First-principles data

Within r2SCAN, tetragonal CoGe7 (No. 123) (remark: the magnetic order is undecided) is found to have a magnetization M of 0.11 μB/atom.